{"compound": "weberite-type Gd3TaO7", "space_group": "C2221, orthorhombic", "method": "DFT (r2SCAN)", "calculated min. direct gap [eV]": 4.18, "calculated electronic band gap Eg with SOC included [eV]": 3.86}